{"compound": "Mg2BeSi3P6", "space_group": "I-42d, No. 122", "method": "r²SCAN", "cell volume (48 atoms) [Å³]": 936.5}
{"compound": "La4CuZn3", "space_group": "P4/mmm, No. 123", "method": "r²SCAN", "unit-cell volume (Z = 1) [Å³]": 207.2}
{"compound": "CaPbZr2O6", "space_group": "P4/mmm, No. 123", "method": "GGA-PBE", "volume of the conventional unit cell [Å³]": 144.3, "number of atoms in the cell": 10, "volume per atom [Å³]": 14.43}
{"compound": "KLaSn2O6", "space_group": "Imm2, No. 44", "method": "BEEF-vdW", "conventional cell volume (20 atoms) [Å³]": 279.0, "volume per atom [Å³]": 13.95}
{"compound": "HgMg3Te4", "space_group": "Amm2, No. 38", "method": "r²SCAN", "volume of the conventional unit cell [Å³]": 547.1, "number of atoms in the cell": 16}
{"compound": "Ti2O(PO4)2", "space_group": "C2/m, No. 12", "method": "r²SCAN", "volume of the conventional unit cell (52 atoms) [Å³]": 596.4}
{"compound": "calcium hafnate", "space_group": "R32, No. 155", "method": "r²SCAN", "unit cell volume (hexagonal axes, 30 atoms) [Å³]": 400.5}
{"compound": "LaGa2", "space_group": "I41/amd, No. 141", "method": "r²SCAN", "unit cell volume [Å³]": 285.5, "number of atoms in the cell": 12}
{"compound": "Ta6CrRu", "space_group": "I4/mmm, No. 139", "method": "GGA-PBEsol", "volume of the conventional unit cell [Å³]": 260.3, "number of atoms in the cell": 16}
{"compound": "CsSbSe4", "space_group": "C2/c, No. 15", "method": "r²SCAN+rVV10", "unit cell volume (Z = 4) [Å³]": 802.8}
{"compound": "SnGeSi8C10", "space_group": "R3m", "method": "GFN1-xTB (tight binding)", "unit-cell volume (hexagonal axes) [Å³]": 693.8, "number of atoms in the cell": 60}
{"compound": "Y4AuZn", "space_group": "P4/mmm, No. 123", "method": "GGA-PBEsol", "cell volume (Z = 1) [Å³]": 152.8}